Simulation summary

Ca2Al2SiO7 [P212121] by r²SCAN+U, at the ground state's structure → estimated depth of the Ce³⁺ 5d level below the conduction band edge 0.83 eV
Cs2Th(PO4)2 [I4_1/amd] by r²SCAN → absolute value of the nuclear quadrupole coupling constant of thorium 262 MHz, highest nuclear quadrupole resonance frequency of thorium 78.6 MHz, electric field gradient Vzz at P -0.47 ×10²¹ V/m², asymmetry parameter of the electric field gradient at P 0.39
KW2O5(AsO4) [P212121] by r²SCAN+SOC → valence-band spin splitting Δv 0.00 meV, conduction band spin-splitting energy 0.00 meV
Sr2Al [I4/mmm] by r²SCAN → electric field gradient Vzz at Sr 0.37 ×10²¹ V/m², asymmetry parameter of the electric field gradient at Sr 0.00, absolute value of the nuclear quadrupole coupling constant of strontium 2.75 MHz, highest nuclear quadrupole resonance frequency of strontium 0.459 MHz, electric field gradient Vzz at Al -0.67 ×10²¹ V/m², asymmetry parameter of the electric field gradient at Al 0.00
delafossite AgRhO2 [R-3m] by r²SCAN → hull distance 0.0 meV per atom, E_coh per atom 4.22 eV atom⁻¹, calculated density 7.91 g cm⁻³
Rb2CuCl7 [I4/mmm] by r²SCAN+rVV10 (remark: elastically unstable) → elastic tensor component C11 31.0 GPa, elastic tensor component C12 26.4 GPa, elastic tensor component C13 3.2 GPa, elastic tensor component C33 46.3 GPa, elastic tensor component C44 -0.7 GPa, elastic tensor component C66 19.5 GPa
Ba4PHS2 [Imma] by r²SCAN+rVV10 → hull distance 70 meV per atom, E_coh per atom 4.30 eV atom⁻¹, calculated density 4.14 g cm⁻³
Na3Cu3P2 [R-3m] by r²SCAN → mean Bader charge on sodium atoms 0.83 e, mean Bader charge on copper atoms -0.03 e, mean Bader charge on phosphorus atoms -1.21 e
amorphous Si75Al17Ge8 oxide by r²SCAN with HSE06's shift (remark: a learned potential made the glass) → calculated optical band gap (Tauc) 6.291 eV, RI at 633 nm 1.493
Ca2CuN [Cmcm] by r²SCAN → DOS(EF) 0.12 per eV per atom
WRuNi2 [I4/mmm] by r²SCAN → e-ph resistivity at 300 K (I ∥ ab) 41.64 μΩ-cm, e-ph resistivity at 300 K (I ∥ c) 33.09 μΩ-cm, λep 0.581, mean free path le of conduction electrons at 300 K 3.206 nm
P-3m1 Ti2O(10-10) on Pnma Ca2Si(100) by r²SCAN+rVV10 with HSE06 band edges (remark: this method failed a lab check: a barrier's change between two metals on one substrate) → n-type SBH -0.0585 eV, p-type SBH 0.735 eV